DFT results

Compound & Space group & System & Functional & Remark & Result \\
\hline
wurtzite-stannite Cu2ZnGeS4 & No. 31 & S-site N, Wyckoff site 2a, x = 0, y = 0.68, z = 0.36 & DFT-HSE06 & further charges may be stable & ε(−1/0) − Ev 0.57 eV; Ec − ε(−1/0) 1.20 eV \\
karrooite (MgTi2O5) & No. 63 & O-site Cl, site (0, 0.05, 0.11), multiplicity 8, Wyckoff letter f & r2SCAN with HSE06 band edges & further charges may be stable & ε(0/+1) − Ev 3.97 eV; Ec − ε(0/+1) 0.52 eV \\
tetragonal Ba3In2O6 & No. 139 & In vacancy & DFT-HSE06 & - & ε(0/+1) − Ev 0.84 eV; Ec − ε(0/+1) 1.26 eV \\
orthorhombic AgGaSeS & No. 24 & S vacancy & DD-RSH-CAM & - & ε(0/+2) − Ev 1.11 eV; Ec − ε(0/+2) 1.23 eV; ε(−1/0) − Ev 1.85 eV; Ec − ε(−1/0) 0.50 eV; ε(−2/−1) − Ev 2.31 eV; Ec − ε(−2/−1) 0.04 eV \\
rhombohedral Mg2BrCl3 & No. 166 & native Cl interstitial & r2SCAN+rVV10 with HSE06 band edges & - & ε(0/+1) − Ev 2.03 eV; Ec − ε(0/+1) 4.49 eV; ε(−1/0) − Ev 2.51 eV; Ec − ε(−1/0) 4.01 eV \\
tetragonal YAgMgF6 & No. 102 & H interstitial defect & DFT-HSE06 & - & ε(−1/+1) − Ev 2.97 eV; Ec − ε(−1/+1) 1.96 eV \\
monoclinic HfO2 & P21/c & Ca on Hf's site next to Sn on Hf's site & PBE0 & the host may rearrange around Ca_Hf–Sn_Hf(0) & ε(−2/0) − Ev 1.71 eV \\
orthorhombic SrCaZnP2 & No. 36 & Ca-site Pm & DFT-HSE06 & 4f levels left out & ε(0/+1) − Ev 0.97 eV; Ec − ε(0/+1) 0.03 eV \\
Hf2TeS6 & C2/m & interstitial Hf & DFT-HSE06 & further charges may be stable & ε(0/+1) − Ev 1.75 eV; Ec − ε(0/+1) 0.00 eV \\
Sc2W3O12 & Pbcn & Mg on Sc's site & r2SCAN with HSE06 band edges & - & ε(−1/0) − Ev 1.31 eV; Ec − ε(−1/0) 4.43 eV \\
non-crystalline W25O75 (at.%) & - & O-site H, avg. over sites & DFT-HSE06 & this method failed its lab check; a learned potential made the glass & ε(0/+1) − Ev 3.44 eV; Ec − ε(0/+1) 0.33 eV \\
orthorhombic Ca2ZnO3 & No. 36 & H interstitial defect & DFT-HSE06 & - & ε(−1/+1) − Ev 3.38 eV; Ec − ε(−1/+1) 0.69 eV \\